When Ti₄CP₃ (P6₃/mmc) is calculated with PBEsol, the volume of the unit cell is 218.1 Å³, the number of atoms in the cell is 16 and the volume per atom is 13.63 Å³.